First-principles data

crystal  symmetry  system  method  remark  result  experiment
zincblende boron monoarsenide(110)  -  11.8 Å film  LDA  doubtful: the gap is so narrow that the bands may be crossed or inverted  calculated direct gap Eg,dir 1.125 eV  bulk BAs (F-43m): smallest direct gap 4.12 eV (298 K, ellipsometry)
Y-Ni-In compound Y4NiIn  No. 216  -  r²SCAN  -  calculated E_gap 0.00 eV  -
Co2CrO24P6V3  No. 1  -  r2SCAN+U  -  valence band effective density of states Nv at room temperature 5.3e+20 cm^-3; VB1–VB2 splitting in the spin channel of the VBM 0.16 eV; magnitude of the VBM offset between spin channels 1.73 eV  -
ilmenite-type calcium metastannate  -  -3% uniaxial strain along [11-20]  GGA-PBEsol  -  softest optical mode frequency at q = 0 (negative if unstable) 150.9 1/cm  -